Computed values

formula; space group; theory; Drude plasma frequency [eV]; v_F,rms [×10⁵ m/s]; product of electrical resistivity ρ and carrier mean free path λ [×10⁻¹⁶ Ω m²]; smallest intraband plasma frequency [eV]; maximum plasma frequency [eV]; ρ_0λ along the best axis [×10⁻¹⁶ Ω m²]
Hf2Fe3Ir; P63/mmc, #194; r2SCAN; 3.05; 3.32; 18.4; 3.02; 3.06; 16.7